[r2SCAN] SrEuZn2O2S2 in P3m1: bulk modulus = 70 GPa
[r2SCAN] YAu2In2 in Pmmn: bulk modulus = 81 GPa
[r2SCAN] KTaP2O6(P2O7) in P2_12_12_1: bulk modulus = 34 GPa
[r2SCAN] V2FeNiIr2Al2 in P-4m2: bulk modulus = 216 GPa